Calculated properties

crystal & symmetry & theory & result \\
\hline
SrBi₂TiO₆ & R32 & PET-OMat-S (machine-learned potential) & unit cell volume (hexagonal axes) 504.6 Å³; number of atoms in the cell 30 \\
Na₂ZnBr₄ & Pnma & PET-OMat-S (machine-learned potential) & unit cell volume 879.5 Å³; number of atoms in the cell 28; volume per atom 31.41 Å³ \\